Simulation summary

Crystal, Symmetry, Case, expt., Theory, Remark, Result
cubic N2O4, Im-3, no spin, "N2O4 (solid, Im-3): density 1.979 g/cm³ (78 K)", r2SCAN+rVV10, -, mass per unit volume 2.09 g/cm^3; cohesive energy Ec 3.73 eV per atom
C10H16N2O7, P1, -, -, r2SCAN+rVV10, -, mass per unit volume 1.49 g/cm^3
NiPd2F6, P21/c, -, -, r2SCAN+U, -, mass per unit volume 5.51 g/cm^3; ΔE vs. competing phases 13 meV/atom
rhombohedral Sc4MgFe2Ni, No. 160, -, -, r²SCAN, -, mass per unit volume 4.21 g/cm^3; ΔE vs. competing phases 126 meV/atom; cohesive energy Ec 4.05 eV per atom; DOS at EF 0.85 per eV per atom
tetragonal RbCuSe, No. 139, -, -, r²SCAN, -, mass per unit volume 3.449 g/cm^3; mean distance to the closest neighbouring atom 2.645 Å; lattice parameter a 11.31 Å; lattice parameter c 6.861 Å; mean Se-site bond distance (CN = 2) 2.257 Å
amorphous Hf15.7Si13.3La5.1O65.8, -, -, -, r2SCAN+rVV10, a learned potential made the glass, dens. 6.02 g/cm^3
Hf0.46Ti0.3La0.24O1.88 glass, -, -, -, r2SCAN+rVV10, a learned potential made the glass, mass density ρm 7.065 g/cm^3; tensile modulus 112.688 GPa; average cation CN 6.309; mean bond length ⟨d⟩ 2.171 Å; energy of formation -3.647 eV per atom
ThScSn, P63/mmc, -, -, r²SCAN, -, mass per unit volume 8.42 g/cm^3; ΔE vs. competing phases 8 meV/atom; cohesive energy Ec 5.01 eV per atom; DOS at EF 1.02 per eV per atom